Task: estimate the r²SCAN+rVV10 result for MgPb2Br2F4 in P4mm.
Answer: cell volume (Z = 1) 204.2 Å³

Task: estimate the PET-OMat-S (machine-learned potential) result for Pd4In3Sn3 in P2/c.
Answer: cell volume (20 atoms) 425.0 Å³ and volume per atom 21.25 Å³

Task: estimate the PBEsol result for Ti2SrBaO6 in Pmm2.
Answer: conventional cell volume 123.1 Å³ and number of atoms in the cell 10

Q: What does r²SCAN+U give for Pd3CuO4 in Pmna?
A: The unit cell volume (Z = 2) is 192.6 Å³ and the volume per atom is 12.04 Å³.

Q: What does r²SCAN+rVV10 give for C16H20ClNO2 in P-1?
A: The conventional cell volume (80 atoms) is 681.6 Å³.

Task: estimate the MACE-MPA-0 (machine-learned potential) result for GaTi5 in Cmmm.
Answer: volume of the unit cell (12 atoms) 200.3 Å³

Q: What does MACE-MPA-0 (machine-learned potential) give for Sn4CaO9 in C2?
A: The conventional cell volume (28 atoms) is 431.7 Å³ and the volume per atom is 15.42 Å³.

Q: What does r²SCAN+D4 give for Bi2Ge3Se6 in R3m?
A: The volume of the unit cell (hexagonal axes, 33 atoms) is 855.0 Å³ and the volume per atom is 25.91 Å³.

Q: What does r²SCAN+rVV10 give for K3Bi3SnS8 in R-3m?
A: The conventional cell volume (hexagonal axes, 45 atoms) is 1254 Å³.

Task: estimate the HSE06 result for Cu2NaSiS2F3 in P2.
Answer: unit cell volume (18 atoms) 334.6 Å³ and volume per atom 18.59 Å³

Task: estimate the MS-B86bl result for PdV5 in Cmmm.
Answer: unit cell volume 162.1 Å³, number of atoms in the cell 12 and volume per atom 13.51 Å³

Task: estimate the r²SCAN+SOC result for ZnCd2CaTe4 in R3m.
Answer: unit cell volume (hexagonal axes) 851.8 Å³ and number of formula units Z 3

Q: What does r2SCAN give for Ni2Y2B2CN in P4mm?
A: The volume of the unit cell (Z = 1) is 93.52 Å³.

Task: estimate the HSE06 result for SnAu in I4/mmm.
Answer: conventional cell volume (Z = 2) 92.63 Å³

Task: estimate the PBE result for AlGaInSb3 in Cm.
Answer: unit-cell volume 385.2 Å³ and number of atoms in the cell 12

Q: What does rev-vdW-DF2 give for HfSbS4 in C2/m?
A: The unit cell volume (12 atoms) is 276.6 Å³.